r²SCAN+rVV10 predicts that BeHg3S4 [I-42m] has a cell volume V of 353.3 Å³, a number of formula units Z of 2 and a volume per atom of 22.08 Å³. DFT (r2SCAN) gives lithium aluminum disulfide (LiAlS2) [R-3m] a cell volume V (hexagonal axes, Z = 3) of 233.8 Å³ and a volume per atom of 19.48 Å³. DFT (r2SCAN) gives Cu2PdSn [P21/m] a cell volume V of 118.2 Å³, a number of atoms in the cell of 8 and a volume per atom of 14.77 Å³. DFT (r2SCAN) gives Rb2AgNbS4 [Fddd] a cell volume V of 1929 Å³ and a number of formula units Z of 8.